r2SCAN+rVV10 predicts that NaGa5Ge (P4/nmm) has a conventional cell volume (14 atoms) of 266.7 Å³.
r²SCAN gives Au3PSSe3 (Cm) a conventional cell volume (16 atoms) of 382.3 Å³.
PBEsol+D3(BJ) gives InKCl2 (R-3m) (remark: doubtful: it relaxed to a cell whose proportions differ from the given one's by over 8%) a conventional cell volume (hexagonal axes) of 414.7 Å³ and a number of formula units Z of 3.
EAM (force field) gives L10 NiPd (P4/mmm) a conventional cell volume (Z = 1) of 26.27 Å³ and a volume per atom of 13.13 Å³.